Compound	Symmetry	Theory	Remark	Result
Hf2ZrGe3Sb2Te	P4/nmm	r²SCAN+rVV10	-	cell volume V 382.0 Å³; number of atoms in the cell 18
Sn4TiS4Se6	P3m1	optB88-vdW	-	cell volume V (Z = 1) 376.0 Å³
La3Cu2Sn4	C2/m	DFT-PBEsol	-	cell volume V (18 atoms) 461.1 Å³
BiSbSe2Te	R3m	r²SCAN+D3(BJ)	-	cell volume V (hexagonal axes, 15 atoms) 446.2 Å³
Fe4Ni5	Immm	DFT-PBEsol	-	cell volume V (Z = 2) 195.6 Å³
InGa5N4	P3m1	DFT-r2SCAN	-	cell volume V (80 atoms) 1094 Å³
Ni2Co5Pt3	P3m1	DFT-PBEsol	-	cell volume V 121.5 Å³; number of atoms in the cell 10; volume per atom 12.15 Å³
LaInOSe2	P4/nmm	DFT-r2SCAN	-	cell volume V (Z = 2) 230.5 Å³; volume per atom 23.05 Å³
Rb5NaSe3	Amm2	r²SCAN+rVV10	-	cell volume V (36 atoms) 1253 Å³
TiVO3	R3c	DFT-r2SCAN	-	cell volume V (hexagonal axes, Z = 6) 306.6 Å³; volume per atom 10.22 Å³
Pb3ZnSTe3	R3m	DFT-HSE06	doubtful: this method may have relaxed the cell to another structure than the given one	cell volume V (hexagonal axes) 733.4 Å³; number of atoms in the cell 24
TiW5PtAl	Pmm2	r²SCAN+SOC	-	cell volume V (Z = 1) 124.4 Å³; volume per atom 15.55 Å³
Rb3NbSeSTe2	Cm	PET-OMat-S (machine-learned potential)	-	cell volume V 660.5 Å³; number of atoms in the cell 16
AgBiSn2Se4	P2/m	r²SCAN+rVV10	-	cell volume V (Z = 1) 204.6 Å³
V2Mo2O11	P-1	r²SCAN+rVV10	-	cell volume V 197.8 Å³; number of atoms in the cell 15
InHfS2	P3m1	r²SCAN+rVV10	-	cell volume V 94.48 Å³; number of atoms in the cell 4; volume per atom 23.62 Å³
monoclinic wolframite-type copper tungstate	P2/c	r²SCAN+U	-	cell volume V 130.9 Å³; number of atoms in the cell 12
AlBNAs	R3m	DFT-PBE	-	cell volume V (hexagonal axes) 151.9 Å³; number of atoms in the cell 12
Rb2CoF6	Fm-3m	CHGNet 0.3.0 (machine-learned potential)	-	cell volume V 638.3 Å³; number of atoms in the cell 36
CaGeAs	Cmcm	r²SCAN+rVV10	-	cell volume V 300.4 Å³; number of formula units Z 4
Ca6Ag2AuN	P2_1/c	DFT-r2SCAN	-	cell volume V 534.8 Å³; number of formula units Z 2
CdZnS2	R3m	PET-OMAD-S (machine-learned potential)	-	cell volume V (hexagonal axes) 525.8 Å³; number of formula units Z 6; volume per atom 21.91 Å³
Sc3Se2S	Immm	DFT-PBEsol	-	cell volume V (Z = 2) 226.6 Å³; volume per atom 18.88 Å³
TaNbN2	C2/m	DFT-r2SCAN	-	cell volume V 173.1 Å³; number of formula units Z 4